Simulation summary

According to r²SCAN+rVV10, a-Ge–Si–Se (50 at.% Ge, 20 at.% Si and 30 at.% Se) (remark: a learned potential made the glass) has an average Born dynamical charge of germanium of 0.73 e, an average Born dynamical charge of selenium of -1.91 e and an average Born dynamical charge of silicon of 1.01 e.
According to r²SCAN+rVV10, a-Ge0.26Te0.4Se0.34 (remark: a learned potential made the glass) has an average Born dynamical charge of germanium of 2.35 e, an average Born dynamical charge of selenium of -1.47 e and an average Born dynamical charge of tellurium of -0.31 e.
At the r²SCAN+rVV10 level, a-Si0.65Mg0.35O1.65 (remark: a learned potential made the glass) shows an average Born dynamical charge of magnesium of 2.02 e, an average Born dynamical charge of oxygen of -1.66 e and an average Born dynamical charge of silicon of 3.12 e.
At the r²SCAN+rVV10 level, a-SiAlOxNy (Si:Al = 95:5, O:N = 76:24) (remark: a learned potential made the glass) shows an average Born dynamical charge of aluminum of 2.69 e, an average Born dynamical charge of nitrogen of -2.01 e, an average Born dynamical charge of oxygen of -1.73 e and an average Born dynamical charge of silicon of 3.20 e.
According to r²SCAN+rVV10, a-Ga0.23Ge0.21As0.23Se0.33 (remark: a learned potential made the glass) has an average Born dynamical charge of arsenic of -0.77 e, an average Born dynamical charge of gallium of 2.39 e, an average Born dynamical charge of germanium of 1.37 e and an average Born dynamical charge of selenium of -2.08 e.
According to r²SCAN+rVV10, a-Zr0.32Ge0.05Te0.63O2 (remark: a learned potential made the glass) has an average Born dynamical charge of germanium of 3.84 e, an average Born dynamical charge of oxygen of -2.24 e, an average Born dynamical charge of tellurium of 4.10 e and an average Born dynamical charge of zirconium of 5.32 e.
At the r²SCAN+rVV10 level, amorphous Ge40Sb26Se20Te14 (remark: a learned potential made the glass) shows an average Born dynamical charge of germanium of 1.40 e, an average Born dynamical charge of antimony of 0.68 e, an average Born dynamical charge of selenium of -2.27 e and an average Born dynamical charge of tellurium of -1.81 e.
According to r²SCAN+rVV10, a-Zn0.52In0.29Si0.19O1.335 (remark: a learned potential made the glass) has an average Born dynamical charge of indium of 3.20 e, an average Born dynamical charge of oxygen of -1.97 e, an average Born dynamical charge of silicon of 3.19 e and an average Born dynamical charge of zinc of 2.10 e.
At the r²SCAN+rVV10 level, amorphous Si26Ge5Se56S13 (remark: a learned potential made the glass) shows an average Born dynamical charge of germanium of 2.25 e, an average Born dynamical charge of sulfur of -1.38 e, an average Born dynamical charge of selenium of -0.95 e and an average Born dynamical charge of silicon of 2.31 e.
At the r²SCAN+rVV10 level, amorphous Si45Al42Hf13 oxide (remark: a learned potential made the glass) shows an average Born dynamical charge of aluminum of 2.79 e, an average Born dynamical charge of hafnium of 4.37 e, an average Born dynamical charge of oxygen of -1.80 e and an average Born dynamical charge of silicon of 3.26 e.
According to r²SCAN+rVV10, a-Si0.5Mg0.27Y0.23O1.615 (remark: a learned potential made the glass) has an average Born dynamical charge of magnesium of 2.07 e, an average Born dynamical charge of oxygen of -1.83 e, an average Born dynamical charge of silicon of 3.12 e and an average Born dynamical charge of yttrium of 3.60 e.
At the r²SCAN+rVV10 level, amorphous Sb31As13Se56 (remark: a learned potential made the glass) shows an average Born dynamical charge of arsenic of 1.04 e, an average Born dynamical charge of antimony of 3.07 e and an average Born dynamical charge of selenium of -1.97 e.
According to r²SCAN+rVV10, a-Si0.54Ca0.35La0.11O1.595 (remark: a learned potential made the glass) has an average Born dynamical charge of calcium of 2.39 e, an average Born dynamical charge of lanthanum of 3.84 e, an average Born dynamical charge of oxygen of -1.84 e and an average Born dynamical charge of silicon of 3.11 e.
According to r²SCAN+rVV10, a-Zr0.61Nb0.39O2.195 (remark: a learned potential made the glass) has an average Born dynamical charge of niobium of 5.84 e, an average Born dynamical charge of oxygen of -2.56 e and an average Born dynamical charge of zirconium of 5.41 e.
At the r²SCAN+rVV10 level, a-As0.36Se0.31S0.33 (remark: a learned potential made the glass) shows an average Born dynamical charge of arsenic of 1.91 e, an average Born dynamical charge of sulfur of -1.19 e and an average Born dynamical charge of selenium of -0.99 e.
At the r²SCAN+rVV10 level, a-Si0.71O0.1H0.19 (2.207 g/cm3) (remark: a learned potential made the glass) shows an average Born dynamical charge of hydrogen of -0.57 e, an average Born dynamical charge of oxygen of -2.44 e and an average Born dynamical charge of silicon of 0.50 e.